Sn(SO3)2 (P2_1/c, no. 14), missing O atom (v_O), 4e Wyckoff site, (x, y, z) = (0.27, 0.16, 0.21)
functional: DFT-HSE06
transition level above valence band (-1/-2): 3.56 eV
transition level below conduction band (-1/-2): 0.82 eV

rutile (TiO2), Ag at the Ti position (Ag_Ti)
functional: r²SCAN with HSE06 band edges
zero phonon line (hole capture at charge -3): 1.86 eV
relaxation energy (hole capture at charge -3): 0.63 eV
mean phonon energy (hole capture at charge -3): 75 meV
lower bound on the Huang Rhys factor (hole capture at charge -3): 8.5
classical barrier to nonradiative capture (hole capture at charge -3): 0.59 eV
emission peak if radiative (hole capture at charge -3): 1.22 eV